DFT results

Task: estimate the r2SCAN result for ScMg2Au2 (Pmmn).
Answer: average volume per atom 20.8 Å³/atom

Q: What does r2SCAN give for MnIr2B2 (P-3m1)?
A: The average volume per atom is 11.7 Å³/atom.

Q: What does HSEsol give for CaCuPtSi2 (I-4m2) (+1.2% equibiaxial strain in (001))?
A: The average volume per atom is 16.7 Å³/atom.

Task: estimate the r2SCAN+rVV10 result for Cs2USb2S6 (C2/m).
Answer: average volume per atom 33.5 Å³/atom